First-principles data

When Mn₄O₈Sr in No. 14 is calculated with HSE06 (remark: the magnetic order is undecided), the magnetic moment per formula unit is 0.00 μB.
When GdSSe in No. 14 is calculated with r2SCAN, the magnetic moment is 0.00 μB/formula unit.
When Ba₃Hf₂O₉Zr in No. 123 is calculated with HSE06, the total spin moment per formula unit is 0.00 μB.
We ran r2SCAN on HfNi₃Pt₄ in No. 139 and found that its total magnetic moment per formula unit is 2.76 μB.
We ran PBEsol+U on Cd₂Eu in No. 74 (remark: other calculations of this phase find no net moment) and found that its net magnetic moment per f.u. is 7.16 Bohr magnetons.
We ran r2SCAN on ThCu4Cd in F-43m and found that its total spin moment per formula unit is 0.00 μB.
When FeO₆Sn₂Ta in No. 123 is calculated with WC (remark: not the ground state), the total magnetic moment is 3.92 μB/formula unit.
When Hf₂In₆Li₆Ni₈Pb₂TiZr₅ in No. 8 is calculated with HSE06, the total magnetic moment per formula unit is 0.00 μB.